Crystal	Space group	Method	r2SCAN molecular adsorption energy of H2O [eV]
Hf3SiC (130) surface	#63	DFT-r2SCAN	-1.03
FeNiB (311) surface	#69	DFT-r2SCAN	-0.53
Cu8Ag (001) surface	#139	DFT-r2SCAN	-0.35